- GeP (space group R-3m, #166), for T = 600 K: r²SCAN+rVV10 third-order force as a percentage of the second-order force for classical thermal displacements 21, percent 4-phonon contribution to τ⁻¹ of heat-carrying phonons 17, wave-like tunneling share of κ_L in percent 0.00
- ScTlSe₂ (space group R-3m, #166), for T = 300 K: r²SCAN+rVV10 third-order force as a percentage of the second-order force for classical thermal displacements 21, percent 4-phonon contribution to τ⁻¹ of heat-carrying phonons 24, wave-like tunneling share of κ_L in percent 6
- Y₂BaTe₄ (space group Cmcm, #63), for T = 600 K: r²SCAN+rVV10 third-order force as a percentage of the second-order force for classical thermal displacements 29, percent 4-phonon contribution to τ⁻¹ of heat-carrying phonons 29, wave-like tunneling share of κ_L in percent 29
- TaNiS5 (space group Cmcm), at 600 K: r²SCAN+rVV10 third-order force as a percentage of the second-order force for classical thermal displacements 25, percent 4-phonon contribution to τ⁻¹ of heat-carrying phonons 11, wave-like tunneling share of κ_L in percent 5
- MgGaCrS4 (space group Imma), at 600 K: DFT-r2SCAN third-order force as a percentage of the second-order force for classical thermal displacements 24, percent 4-phonon contribution to τ⁻¹ of heat-carrying phonons 10, wave-like tunneling share of κ_L in percent 11
- WSr₃O₆ (space group R-3, #148), for T = 300 K: DFT-r2SCAN third-order force as a percentage of the second-order force for classical thermal displacements 16, percent 4-phonon contribution to τ⁻¹ of heat-carrying phonons 4, wave-like tunneling share of κ_L in percent 6
- perovskite TiNdO₃, for T = 600 K: r²SCAN+U third-order force as a percentage of the second-order force for classical thermal displacements 21, percent 4-phonon contribution to τ⁻¹ of heat-carrying phonons 7, wave-like tunneling share of κ_L in percent 23
- Ca5N2Se2 (space group C2/m), at 300 K: DFT-r2SCAN third-order force as a percentage of the second-order force for classical thermal displacements 16, percent 4-phonon contribution to τ⁻¹ of heat-carrying phonons 18, wave-like tunneling share of κ_L in percent 18